[HSE] Tl2ThSnS4 (P2/m): cell volume (Z = 1) = 226.4 Å³
[r2SCAN+rVV10] N4Ti3Zr (I4/mmm): cell volume = 162.6 Å³, number of formula units Z = 2
[r2SCAN+rVV10] Ni6SbSi (P4/mmm): cell volume = 91.04 Å³, number of formula units Z = 1
[GGA-PBE] Au2Y (I4/mmm): cell volume (6 atoms) = 127.9 Å³
[OFR2] BaGa2Pt3 (P6/mmm): cell volume (Z = 1) = 112.4 Å³
[GGA-PBEsol] Sr4In2Ga (R-3m): cell volume (hexagonal axes, 21 atoms) = 742.5 Å³
[r²SCAN] AsBrHgZn (Pna21): cell volume = 477.8 Å³, number of atoms in the cell = 16
[r2SCAN+U] Rb2CoO4 (Pnma): cell volume (Z = 4) = 507.4 Å³